formula & space group & functional & heat of formation [eV atom⁻¹] \\
\hline
Cd$_{6}$SeTe$_{5}$ & No. 156 & PET-OMat-S (machine-learned potential) & -0.48 \\
Cs2AgCoI6 & P-3m1 & HSE06 & -0.91 \\
K$_{2}$Cu$_{2}$GeBr$_{6}$ & No. 12 & r2SCAN+rVV10 & -0.95 \\
Sc$_{2}$Br$_{2}$Cl & No. 12 & r2SCAN+rVV10 & -1.78 \\